Simulation summary

compound & symmetry & method & result \\
\hline
PaFeAl$_2$ & Cmcm & r²SCAN, Reuss's bound at 300 K & bulk modulus (Reuss bound) at 300 K calculated with r²SCAN 106.5 GPa \\
Ti2SbSe2 & R-3m & r²SCAN+rVV10 & log-log slope of magnetic moment versus volume 0.77; hydrostatic bulk modulus 40.0 GPa \\